Computed values

tetragonal In₄GeP₂S (I4̄2m, #121) by DFT-PBEsol -> lowest optical phonon at the zone centre (negative if imaginary) 55.66 cm⁻¹